KSmTe2 (R-3m) by r2SCAN+rVV10 => K root mean square displacement (1D RMSD) at 298 K 0.139 Å, Sm root mean square displacement (1D RMSD) at 298 K 0.107 Å, Te root mean square displacement (1D RMSD) at 298 K 0.108 Å